Simulation summary

1. chromium(110)/Ti-terminated titanium aluminum carbide 312 (0001) (312 MAX type) interface: r2SCAN+rVV10 W_sep 4.22 J/m2, W_adh (upper limit 2 × metal surface energy) 4.22 J/m2, interlayer distance at the interface 2.44 Å